Calculated properties

At the r2SCAN+rVV10 level, La3Ge3Cl2 in C2/m shows a shear modulus of 36.3 GPa, a Young's modulus of 91.4 GPa, a Poisson ratio of 0.26, a density of 5.66 g/cm³, a hydrostatic bulk modulus of 63.3 GPa and a universal anisotropy index of 0.26.
According to r2SCAN+rVV10, Fe1 Nb1 Te2 in P2₁/c, #14 has a shear modulus of 16.1 GPa, a Young's modulus of 41.9 GPa, a Poisson ratio of 0.31, a density of 7.05 g/cm³, a hydrostatic bulk modulus of 31.4 GPa and a universal anisotropy index of 26.
At the r²SCAN level, CaLaPd2 in Pmc21 shows a shear modulus of 22.0 GPa, a Young's modulus of 59.2 GPa, a Poisson ratio of 0.34, a density of 6.66 g/cm³, a hydrostatic bulk modulus of 63.1 GPa and a universal anisotropy index of 0.44.
At the r²SCAN level, Hf8C4N in R-3m shows a shear modulus of 87.7 GPa, a Young's modulus of 224 GPa, a Poisson ratio of 0.28, a density of 12.7 g/cm³, a hydrostatic bulk modulus of 168 GPa and a universal anisotropy index of 1.7.
At the r²SCAN level, double perovskite Sr₂YSbO₆ shows a shear modulus of 78 GPa and a Young's modulus of 198 GPa.
At the r²SCAN level, Al3 Ni1 Sc3 Sn2 in P6̄2m, #189 shows a shear modulus of 53.2 GPa, a Young's modulus of 133 GPa, a Poisson ratio of 0.25, a density of 4.96 g/cm³, a hydrostatic bulk modulus of 88.4 GPa and a universal anisotropy index of 0.50.
At the r2SCAN+U level, Co1 O3 Te1 in Pnma, #62 shows a shear modulus of 53.7 GPa, a Young's modulus of 137 GPa, a Poisson ratio of 0.27, a density of 6.41 g/cm³, a hydrostatic bulk modulus of 100 GPa and a universal anisotropy index of 0.34.
According to r²SCAN, Sc3Mg2Zr in P4/mmm has a shear modulus of 33.4 GPa, a Young's modulus of 83.6 GPa, a Poisson ratio of 0.25, a density of 3.21 g/cm³, a hydrostatic bulk modulus of 56.6 GPa and a universal anisotropy index of 2.6.
At the r²SCAN level, Ga1 Pd6 V1 in P4/mmm, #123 shows a shear modulus of 63.1 GPa, a Young's modulus of 169 GPa, a Poisson ratio of 0.34, a density of 10.8 g/cm³, a hydrostatic bulk modulus of 180 GPa and a universal anisotropy index of 1.3.
At the r²SCAN level, ScPd5Ga2 in I4/mmm shows a shear modulus of 64.7 GPa, a Young's modulus of 171 GPa, a Poisson ratio of 0.32, a density of 9.88 g/cm³, a hydrostatic bulk modulus of 161 GPa and a universal anisotropy index of 0.48.
According to r²SCAN, Ca1 S4 Tm2 in Pnma, #62 has a shear modulus of 37.2 GPa, a Young's modulus of 94.9 GPa, a Poisson ratio of 0.28, a density of 5.25 g/cm³, a hydrostatic bulk modulus of 70.7 GPa and a universal anisotropy index of 0.45. Experiment gives it a density of 5.25 g/cm³ (orthorhombic).
According to r²SCAN, Al5 Co1 Mn1 in Cmcm, #63 has a shear modulus of 79 GPa and a Young's modulus of 193 GPa.
According to r²SCAN, S5 V2 in Fdd2, #43 has a shear modulus of 3 GPa and a Young's modulus of 9 GPa.
According to r²SCAN, CuGeSiP3 in Cm has a shear modulus of 60 GPa and a Young's modulus of 150 GPa.
At the r²SCAN level, Cu5 Mg13 Y5 in Cmcm, #63 shows a shear modulus of 24.5 GPa, a Young's modulus of 63.6 GPa, a Poisson ratio of 0.30, a density of 3.57 g/cm³, a hydrostatic bulk modulus of 52.3 GPa and a universal anisotropy index of 4.4.
At the r2SCAN+rVV10 level, S4 Sb1 Zr1 in C2/m, #12 shows a shear modulus of 21.7 GPa, a Young's modulus of 54.0 GPa, a Poisson ratio of 0.24, a density of 4.03 g/cm³, a hydrostatic bulk modulus of 26.2 GPa and a universal anisotropy index of 5.0.
At the r²SCAN level, Al12 Ca2 Pt7 in P6̄, #174 shows a shear modulus of 47.4 GPa, a Young's modulus of 127 GPa, a Poisson ratio of 0.34, a density of 8.30 g/cm³, a hydrostatic bulk modulus of 128 GPa and a universal anisotropy index of 0.10.
According to r2SCAN+rVV10, Er7 I12 Ir1 in R3̄, #148 has a shear modulus of 15.1 GPa, a Young's modulus of 37.1 GPa, a Poisson ratio of 0.23, a density of 6.64 g/cm³, a hydrostatic bulk modulus of 22.5 GPa and a universal anisotropy index of 0.21.
At the r²SCAN level, Mg2 Pt3 Sc1 in P4/mmm, #123 shows a shear modulus of 44.9 GPa, a Young's modulus of 122 GPa, a Poisson ratio of 0.35, a density of 11.5 g/cm³, a hydrostatic bulk modulus of 139 GPa and a universal anisotropy index of 4.7.
According to r2SCAN+U, Mn1 O6 Ta2 in P4₂/mnm, #136 has a shear modulus of 89 GPa and a Young's modulus of 231 GPa.
At the r²SCAN level, Mo1 Pd4 W1 in P4/mmm, #123 shows a shear modulus of 94.1 GPa, a Young's modulus of 247 GPa, a Poisson ratio of 0.31, a density of 13 g/cm³, a hydrostatic bulk modulus of 222 GPa and a universal anisotropy index of 0.80.
According to r²SCAN, Ag1 Fe2 Sc8 in Imm2, #44 has a shear modulus of 28.0 GPa, a Young's modulus of 73.6 GPa, a Poisson ratio of 0.31, a density of 4.19 g/cm³, a hydrostatic bulk modulus of 65.7 GPa and a universal anisotropy index of 0.57.
At the r²SCAN level, Co2Si-type Sr₂Ge shows a shear modulus of 18 GPa and a Young's modulus of 45 GPa.
At the r²SCAN level, Gd1 O3 Sc1 in P6₃cm, #185 shows a shear modulus of 73 GPa and a Young's modulus of 189 GPa.